Computed values

DFT (r2SCAN) predicts that ScGe3N5 (#176) has a cell volume of 716.0 Å³ and a number of atoms in the cell of 54.
optB88-vdW predicts that the cadmium hafnium fluoride CdHfF6 (#225) has a cell volume (Z = 4) of 606.8 Å³.
DFT (PBE) gives trifluorophosphine oxide (POF3) (#160) a cell volume (hexagonal axes, 15 atoms) of 318.9 Å³ and a volume per atom of 21.26 Å³.
MACE-MPA-0 (machine-learned potential) gives the V-Pd compound VPd3 (#221) a cell volume (4 atoms) of 59.84 Å³.
DFT (r2SCAN) gives the hafnium titanium gallium carbide HfTiGaC (#164) a cell volume (8 atoms) of 119.7 Å³.
DFT (r2SCAN) gives In4Ga2Sb3As3 (#156) a cell volume of 358.0 Å³ and a number of formula units Z of 1.
optB86b-vdW gives Ge2Si2Te3 (#166) a cell volume (hexagonal axes) of 561.8 Å³ and a number of atoms in the cell of 21.
DFT (r2SCAN) gives the cesium copper fluoride CsCuF4 (#140) a cell volume (24 atoms) of 471.8 Å³.
r2SCAN+rVV10 gives In4GeSb2Te (#121) a cell volume of 535.5 Å³ and a number of formula units Z of 2.
vdW-DF-C09 gives wurtzite gallium(III) antimonide (#186) a cell volume (4 atoms) of 117.3 Å³.
DFT (r2SCAN) predicts that the titanium silicide Ti2Si (#194) has a cell volume of 89.76 Å³ and a number of formula units Z of 2.
OFR2 predicts that V7Ge (Pm-3) has a cell volume (Z = 1) of 105.4 Å³.